Sr2RuAlO6 (Fm-3m) by r2SCAN meta-GGA (remark: not the ground state) => unit cell volume (40 atoms) 457.8 Å³
CaAgGe (P-62m) by r2SCAN meta-GGA => unit cell volume (Z = 3) 192.7 Å³, volume per atom 21.41 Å³
La3PtIn (P21/m) by r2SCAN meta-GGA => unit cell volume 308.3 Å³, number of formula units Z 2, volume per atom 30.83 Å³
HfZrSi (Ima2) by optB88-vdW => unit cell volume 230.2 Å³, number of formula units Z 4
Ca4SnO5 (P21/c) by r2SCAN meta-GGA => unit cell volume (80 atoms) 1242 Å³, volume per atom 15.52 Å³
In2WO6 (C2/m) by PET-OMat-S (machine-learned potential) => unit cell volume 470.3 Å³, number of formula units Z 4
RbLi2SbS4 (I-42m) by r2SCAN meta-GGA => unit cell volume 402.1 Å³, number of atoms in the cell 16
zircon-type LuPO4 (I41/amd) by BEEF-vdW => unit cell volume 285.8 Å³, number of formula units Z 4
HfMo2SiC4 (P3m1) by LAK => unit cell volume 104.6 Å³, number of atoms in the cell 8, volume per atom 13.08 Å³
Ge(SeO3)2 (Pa-3) by r2SCAN+rVV10 => unit cell volume 464.8 Å³, number of atoms in the cell 36, volume per atom 12.91 Å³
indium(III) antimonide (InSb) (Pa-3) by r2SCAN+rVV10 => unit cell volume (Z = 8) 503.5 Å³
Ge2SeTe (R-3m) by DFT (PBE) => unit cell volume (hexagonal axes) 300.7 Å³, number of atoms in the cell 12